[r2SCAN+rVV10] Sn₂MnTe₄ (space group #166): E_form = -0.34 eV per atom
[BEEF-vdW] CaH₂CdO₂Cl₂ (space group #156): E_form = -1.68 eV per atom
[HSE06] Mg₂SeTe (space group #123): E_form = -1.13 eV per atom
[r2SCAN] SrIr2Al9 (space group I41/amd): E_form = -0.57 eV per atom
[r2SCAN] BaZr₃N₄ (space group #194): E_form = -1.68 eV per atom
[r2SCAN] gamma-copper(II) molybdate: E_form = -1.63 eV per atom
[r2SCAN] Ca₃Lu₄O₉ (space group #146): E_form = -3.52 eV per atom
[r2SCAN+U] Ca₂Mn₃O₈ (space group #12): E_form = -2.43 eV per atom
[AM05] Sc3ZnAl2 (space group P4/mmm): E_form = -0.44 eV per atom
[r2SCAN] Ta₆CN₂ (space group #162): E_form = -0.91 eV per atom
[PET-OMAD-S (machine-learned potential)] Ta₆Mo (space group #148): E_form = -0.03 eV per atom
[PBEsol] ScIn₄N₅ (space group #119): E_form = -0.33 eV per atom
[r2SCAN] TiMoAl₂ (space group #123): E_form = -0.35 eV per atom
[r2SCAN+U] Tl₂NiHfO₆ (space group #146): E_form = -1.77 eV per atom
[r2SCAN+D3(BJ)] BiSb₅SeTe₈ (space group #8): E_form = -0.16 eV per atom
[r2SCAN+rVV10] PNTe (space group Pca21): E_form = 0.23 eV per atom
[RPA@r2SCAN] CO (space group F-43m) (remark: doubtful: it includes the strain energy of another functional's geometry): E_form = 2.37 eV per atom
[r2SCAN+rVV10] zinc diiodide (space group #1): E_form = -0.63 eV per atom [measured: ZnI2 (tetragonal, I41/acd): formation enthalpy -208.2 kJ/mol (298 K)]
[r2SCAN] Sc₃Cu₂Zn₇ (space group #166): E_form = -0.32 eV per atom
[r2SCAN+rVV10] NaPuBr₆ (space group #148): E_form = -1.37 eV per atom
[HSE06] NaTlSe₂ (space group #187) (remark: doubtful: it includes the strain energy of another functional's geometry): E_form = -0.61 eV per atom
[BLYP] KLi₂VO₄ (space group #121) (remark: doubtful: it includes the strain energy of another functional's geometry): E_form = -2.44 eV per atom
[r2SCAN] CaAu8Al4 (space group I4/mmm): E_form = -0.48 eV per atom
[r2SCAN] ZnSc₈Hf₃Ti₄N₁₆ (space group #160): E_form = -1.96 eV per atom